First-principles data

Ru$_4$IrGa$_5$ (No. 123) by r2SCAN → spin polarization at the Fermi level -4 %